Mo₃Nb₂Ti (Cmmm, orthorhombic), -0.75% biaxial strain in the (010) plane
functional: DFT-r2SCAN
density of states N(E) averaged over approximately E_F ± 0.2 eV: 1.009 states/eV per atom
strain energy: 1.026 meV atom⁻¹
average in-plane stress (tensile positive): -1.447 GPa

LaBa₂RbTe₄ (P2/m, monoclinic)
functional: r2SCAN+rVV10 shifted to the HSE06 gap
long-wavelength refractive index: 2.43
electronic dielectric constant: 5.92
n at 589 nm: 2.76
Δn (long-wavelength limit): 0.106
birefringence Δn at 589 nm: 0.225
direct-transition absorption onset at α = 1 × 10⁴ cm⁻¹: 2.38 eV

Al₂In₂AsP₃ (P4̄m2, tetragonal)
functional: PET-OMAD-S (machine-learned potential)
remark: without LO-TO splitting
highest phonon wavenumber at q = 0 (without LO–TO splitting): 409 cm⁻¹

HfTe4Cl6 (P-1)
functional: r2SCAN+rVV10
normalized first moment of the occupied Cl 3p projected density of states about the VBM: -2.13 eV